Computed values

We ran HSE06+D3 on monoclinic bismuth sulfobromide in P2₁/m and found that its minimum first-shell distance around S is 2.611 Å and its longest S bond length in the first coordination shell is 2.729 Å.